DFT-r2SCAN run on CaPd4AlSn2 (R-3m) finished: shortest Pd–Al bond length = 2.45 Å, shortest Pd–Sn bond length = 2.64 Å, shortest Ca–Pd bond length = 3.16 Å